DFT results

[a learned potential, Reuss's bound at 300 K, on a structure that the potential relaxed and DFT didn't] NaAlSi3O8 [P-1]: Reuss bulk modulus at 300 K from a machine-learning interatomic potential = 56.0 GPa; vs measured: bulk modulus = 54 GPa (albite, single crystal, K0' = 6, high-pressure X-ray diffraction)
[a learned potential, Reuss's bound at 300 K, on a structure that the potential relaxed and DFT didn't] NbOs8Ta [C2]: Reuss bulk modulus at 300 K from a machine-learning interatomic potential = 347.5 GPa